Calculated properties

ZrTeSe4 [No. 12]; rVV10; unit-cell volume: 329.9 Å³; number of formula units Z: 2
chalcopyrite silver aluminium sulfide; vdW-DF3-opt2; unit-cell volume (Z = 4): 337.8 Å³; volume per atom: 21.11 Å³
Ti4O5 [No. 87]; GFN1-xTB (tight binding); unit-cell volume (Z = 2): 179.3 Å³
AgGa4 [No. 68]; r2SCAN; unit-cell volume (20 atoms): 370.2 Å³; volume per atom: 18.51 Å³
KNaBe2F6 [No. 1]; r2SCAN+rVV10; unit-cell volume: 130.7 Å³; number of formula units Z: 1
Ti12CuNi3 [No. 139]; PET-OMat-S (machine-learned potential); unit-cell volume (Z = 2): 492.6 Å³
Zr2SeS2 [No. 12]; r2SCAN; unit-cell volume: 426.4 Å³; number of formula units Z: 4
Mo2Mn3Al [No. 65]; r2SCAN; unit-cell volume (Z = 2): 152.8 Å³; volume per atom: 12.73 Å³
AuAlO3 [No. 15]; SevenNet-l3i5 (machine-learned potential); unit-cell volume (Z = 4): 237.5 Å³
LiSr2La3Al2Ta2O15 [R-3c]; r2SCAN; unit-cell volume (hexagonal axes): 1791 Å³; number of formula units Z: 6
Hf2Ni9Zn [No. 123]; r2SCAN; unit-cell volume (Z = 1): 144.8 Å³
Si7C [No. 215]; SCAN; unit-cell volume (8 atoms): 138.0 Å³
ScZrGe2 [Pmc21]; r2SCAN; unit-cell volume: 151.3 Å³; number of atoms in the cell: 8
KNa2CuO2 [I4mm]; PBEsol; unit-cell volume: 202.1 Å³; number of atoms in the cell: 12; volume per atom: 16.84 Å³
NaMgSbO4 [Pbcn]; r2SCAN; unit-cell volume: 331.0 Å³; number of atoms in the cell: 28
Pb6MgSe7 [No. 139]; HSE06; unit-cell volume: 797.1 Å³; number of formula units Z: 2